MgNbRu2 [P4/mmm], (101) surface, ending in half a plane of Mg over Ru by r²SCAN => displacement of surface magnesium atoms away from the middle of the slab -0.07 angstrom